Task: estimate the DFT-r2SCAN result for NaHoWO₄(SeO₄) (I4̄, No. 82).
Answer: energy separation ΔE to the next valence band 0.00 eV

Q: What does DFT-r2SCAN give for austinite (calcium zinc arsenate hydroxide)?
A: The energy separation ΔE to the next valence band is 0.00 eV.